Task: estimate the r2SCAN result for Ta₁₀Nb (space group C2/m, no. 12).
Answer: unscreened Drude ħω_p 7.79 eV, unscreened plasma energy (minimum over polarisation directions) 7.43 eV, localized surface plasmon resonance quality factor −ε1/ε2 at 633 nm 0.66, solar absorptance αs (opaque) 32 %, fraction of daylight transmitted by a 10-nm-thick film 45 % and average interband ε₂ between 800 and 2500 nm 7.9

Task: estimate the SOGGA result for LiIrS₂ (space group R3̄m, no. 166).
Answer: formation enthalpy -0.7 eV per atom

Task: estimate the r²SCAN+rVV10 result for Fr₂PdAs₂ (space group Cmcm, no. 63).
Answer: convex hull distance ΔE_hull 0.0 meV atom⁻¹, density ρ 6.73 g/cc and ΔHf (incl. SOC) -0.608 eV per atom

Q: What does r2SCAN give for a H atom occupying an O site (HO) in a-TiO₂ (mean over sites) (remark: the same calculation in HSE06 failed its lab check; a learned potential made the glass)?
A: The (+/0) thermodynamic transition level above the valence band edge is 2.85 eV, the (0/-) thermodynamic transition level above the valence band edge is 2.94 eV and the (+/-) thermodynamic transition level above the valence band edge is 2.89 eV.

Q: What does r²SCAN with HSE06 band edges give for substitutional Co (CoSi) in Si?
A: The zero-phonon line (ZPL) for hole capture at q = -1 is 0.82 eV, the reorganisation energy λ for hole capture by a centre of charge -1 is 0.30 eV, the mean phonon energy of the q → q + 1 hole-capture transition with q = -1 is 30 meV, the S (Huang–Rhys, lower bound) for h⁺ capture at q = -1 is 10.0, the ΔEb (classical, nonradiative hole capture, q = -1) is 0.22 eV and the PL peak position for radiative hole capture by the -1 charge state is 0.51 eV.

Task: estimate the r2SCAN result for SrNiIrP₂ (space group I4̄m2, no. 119).
Answer: PDOS(EF) of strontium 4d orbitals per eV per atom of Sr 0.40, PDOS(EF) of nickel 3d orbitals per eV per atom of Ni 0.82, PDOS(EF) of iridium 5d orbitals per eV per atom of Ir 0.67 and PDOS(EF) of phosphorus 3p orbitals per eV per atom of P 0.40

Q: What does r2SCAN give for Sm₃SbO₃ (space group C2/m, no. 12)?
A: The static dielectric constant κ is 25.

Q: What does r2SCAN give for CdZnBr₄(112) surface (space group I4₁cd, no. 110)?
A: The surface energy σ is 0.2 J m-2.